DFT results

TeSe$_3$O$_9$ (space group Cc, No. 9), conduction electrons
functional: r²SCAN with spin–orbit coupling
highest power factor normalised by the relaxation time at 300 K: 5.3 ×10¹⁰ W/(m K² s)
highest power factor normalised by the relaxation time at 600 K: 6.7 ×10¹⁰ W/(m K² s)
highest power factor normalised by the relaxation time at 900 K: 6.1 ×10¹⁰ W/(m K² s)